{"formula": "Ti2Fe3Al", "sg": "P4/mmm", "case": "+3% uniaxial strain along [001]", "xc": "optB88-vdW", "calculated band gap [eV]": 0.0}
{"formula": "triclinic C₉H₁₂CuN₄O₆", "sg": "P1̄", "xc": "r2SCAN+rVV10", "net moment [μB/atom]": 0.0}